Calculated properties

Calculations on cubic NaF(100)/cubic HoN(100) with r²SCAN+rVV10 with HSE06 band edges (remark: 4f levels left out) yield a ΔE_v (NaF relative to HoN) of -5.71 eV and a ΔE_c (NaF relative to HoN) of 2.29 eV. With r²SCAN+rVV10 with HSE06 band edges, we obtain for I-4 ZnGa2Te4(100) on F-43m NbRuSb(100) a ΔE_v (ZnGa₂Te₄ relative to NbRuSb) of 0.45 eV and a ΔE_c (ZnGa₂Te₄ relative to NbRuSb) of 0.99 eV. Calculations on rhombohedral La₄Ti₃O₁₂(0001)/hexagonal InGaO₃(0001) with r²SCAN+rVV10 with HSE06 band edges yield a ΔE_v (La₄Ti₃O₁₂ relative to InGaO₃) of 0.38 eV and a ΔE_c (La₄Ti₃O₁₂ relative to InGaO₃) of 1.58 eV. Calculations on F-43m AlAs(110) on Pna21 BiInO3(100) with r²SCAN+rVV10 with HSE06 band edges yield a ΔE_v (AlAs relative to BiInO₃) of 1.31 eV. Calculations on trigonal La₂O₂Se(0001)/monoclinic MgMoO₄(110) with r²SCAN+rVV10 with HSE06 band edges yield a ΔE_v (La₂O₂Se relative to MgMoO₄) of 2.48 eV and a ΔE_c (La₂O₂Se relative to MgMoO₄) of 0.62 eV. Calculations on cubic GaSb(110)/cubic TlCl(110) with r²SCAN+rVV10 with HSE06 band edges yield a ΔE_v (GaSb relative to TlCl) of 1.71 eV and a ΔE_c (GaSb relative to TlCl) of 0.0616 eV. With r²SCAN+rVV10 with HSE06 band edges, we obtain for cubic MgAl₂O₄(111)/monoclinic BiO₂(100) a ΔE_v (MgAl₂O₄ relative to BiO₂) of -0.616 eV and a ΔE_c (MgAl₂O₄ relative to BiO₂) of 4.34 eV. Calculations on orthorhombic LaRhO₃(110)/orthorhombic Si₂N₂O(100) with r²SCAN+rVV10 with HSE06 band edges yield a ΔE_v (LaRhO₃ relative to Si₂N₂O) of 0.869 eV and a ΔE_c (LaRhO₃ relative to Si₂N₂O) of -3.64 eV. Calculations on P3121 Te(10-10) on R-3m RbLuSe2(10-14) with r²SCAN+rVV10 with HSE06 band edges yield a ΔE_v (Te relative to RbLuSe₂) of 0.56 eV and a ΔE_c (Te relative to RbLuSe₂) of -1.68 eV. Calculations on Cmc21 Bi2SiO5(100) on P4bm Ba2TiSi2O8(100) with r²SCAN+rVV10 with HSE06 band edges yield a ΔE_v (Bi₂SiO₅ relative to Ba₂TiSi₂O₈) of 0.562 eV and a ΔE_c (Bi₂SiO₅ relative to Ba₂TiSi₂O₈) of -1.56 eV. With r²SCAN+rVV10 with HSE06 band edges, we obtain for cubic TiCoSb(110)/cubic InP(110) a ΔE_v (TiCoSb relative to InP) of 0.579 eV and a ΔE_c (TiCoSb relative to InP) of 0.597 eV. Calculations on orthorhombic SrCaGe(100)/tetragonal SrAu₂O₄(110) with r²SCAN+rVV10 with HSE06 band edges yield a ΔE_v (SrCaGe relative to SrAu₂O₄) of 1.99 eV and a ΔE_c (SrCaGe relative to SrAu₂O₄) of -0.282 eV. With r²SCAN+rVV10 with HSE06 band edges, we obtain for cubic GaP(110)/hexagonal CuAlO₂(101̄0) a ΔE_v (GaP relative to CuAlO₂) of 0.82 eV and a ΔE_c (GaP relative to CuAlO₂) of -0.47 eV. With r²SCAN+rVV10 with HSE06 band edges, we obtain for cubic Cu₃TaS₄(100)/cubic CdO(100) a ΔE_v (Cu₃TaS₄ relative to CdO) of 0.147 eV and a ΔE_c (Cu₃TaS₄ relative to CdO) of 2.12 eV. Calculations on hexagonal WSe₂(0001)/orthorhombic MgB₇(011) with r²SCAN+rVV10 with HSE06 band edges yield a ΔE_v (WSe₂ relative to MgB₇) of 0.0738 eV and a ΔE_c (WSe₂ relative to MgB₇) of -0.664 eV. Calculations on cubic CdS(110)/orthorhombic SrGd₂O₄(001) with r²SCAN+rVV10 with HSE06 band edges (remark: 4f levels left out) yield a ΔE_v (CdS relative to SrGd₂O₄) of 0.46 eV and a ΔE_c (CdS relative to SrGd₂O₄) of -2.52 eV. Calculations on cubic SrZrO₃(100)/cubic KBr(100) with r²SCAN+rVV10 with HSE06 band edges yield a ΔE_v (SrZrO₃ relative to KBr) of 0.52 eV and a ΔE_c (SrZrO₃ relative to KBr) of -0.15 eV. Calculations on hexagonal WS₂(0001)/rhombohedral GeSb₂Te₄(0001) with r²SCAN+rVV10 with HSE06 band edges yield a ΔE_v (WS₂ relative to GeSb₂Te₄) of -0.84 eV. With r²SCAN+rVV10 with HSE06 band edges, we obtain for tetragonal PbTiO₃(100)/cubic Xe(111) a ΔE_v (PbTiO₃ relative to Xe) of 2.20 eV and a ΔE_c (PbTiO₃ relative to Xe) of -1.91 eV. Calculations on tetragonal ZnIn₂Se₄(100)/cubic ZnAl₂O₄(100) with r²SCAN+rVV10 with HSE06 band edges yield a ΔE_v (ZnIn₂Se₄ relative to ZnAl₂O₄) of 2.86 eV and a ΔE_c (ZnIn₂Se₄ relative to ZnAl₂O₄) of -1.36 eV. Calculations on cubic CrN(100)/cubic GaAs(110) with r²SCAN+rVV10 with HSE06 band edges yield a ΔE_v (CrN relative to GaAs) of -0.36 eV and a ΔE_c (CrN relative to GaAs) of -0.05 eV. Calculations on cubic KI(110)/cubic Si(111), coincidence cell 4 with r²SCAN+rVV10 with HSE06 band edges yield a ΔE_v (KI relative to Si) of -2.47 eV and a ΔE_c (KI relative to Si) of 1.13 eV. Calculations on trigonal BaMg₂P₂(0001)/monoclinic NdNbO₄(010) with r²SCAN+rVV10 with HSE06 band edges (remark: 4f levels left out) yield a ΔE_v (BaMg₂P₂ relative to NdNbO₄) of 3.92 eV and a ΔE_c (BaMg₂P₂ relative to NdNbO₄) of 0.49 eV. Calculations on tetragonal ZnSnP₂(101)/tetragonal ZnSiAs₂(101), coincidence cell 2 with r²SCAN+rVV10 (remark: not checked against measurements) yield a ΔE_v (ZnSnP₂ relative to ZnSiAs₂) of -0.16 eV and a ΔE_c (ZnSnP₂ relative to ZnSiAs₂) of -0.20 eV. Calculations on cubic NaCl(100)/tetragonal K₂PtCl₄(111) with r²SCAN+rVV10 with HSE06 band edges yield a ΔE_v (NaCl relative to K₂PtCl₄) of -1.46 eV and a ΔE_c (NaCl relative to K₂PtCl₄) of 2.16 eV. Calculations on F-43m GaP(110) on I4mm BaSrTi2O6(100) [perovskite (110)] with r²SCAN+rVV10 with HSE06 band edges yield a ΔE_v (GaP relative to BaSrTi₂O₆) of 1.37 eV and a ΔE_c (GaP relative to BaSrTi₂O₆) of 0.28 eV. Calculations on cubic CuI(110)/cubic CdS(110) with r²SCAN+rVV10 with dielectric-dependent hybrid r²SCAN band edges (remark: not checked against measurements) yield a ΔE_v (CuI relative to CdS) of 1.33 eV and a ΔE_c (CuI relative to CdS) of 1.66 eV. Calculations on rhombohedral RbTmO₂(0001)/hexagonal MoTe₂(0001) with r²SCAN+rVV10 with HSE06 band edges (remark: 4f levels left out) yield a ΔE_v (RbTmO₂ relative to MoTe₂) of 0.0705 eV and a ΔE_c (RbTmO₂ relative to MoTe₂) of 3.98 eV. With r²SCAN+rVV10 with HSE06 band edges, we obtain for Fm-3m Mg2Si(111) on R-3m YOF(0001) a ΔE_v (Mg₂Si relative to YOF) of 5.47 eV and a ΔE_c (Mg₂Si relative to YOF) of -0.656 eV. With r²SCAN+rVV10 with HSE06 band edges, we obtain for cubic GaP(110)/rhombohedral GeSb₂Te₄(0001) a ΔE_v (GaP relative to GeSb₂Te₄) of -0.74 eV. Calculations on cubic SrO(100)/tetragonal CuGaS₂(110) with r²SCAN+rVV10 with HSE06 band edges yield a ΔE_v (SrO relative to CuGaS₂) of -1.88 eV and a ΔE_c (SrO relative to CuGaS₂) of 0.71 eV. Calculations on cubic Cu₂O(111)/rhombohedral Ba₃V₂O₈(0001) with r²SCAN+rVV10 with HSE06 band edges yield a ΔE_v (Cu₂O relative to Ba₃V₂O₈) of 2.91 eV and a ΔE_c (Cu₂O relative to Ba₃V₂O₈) of -0.476 eV.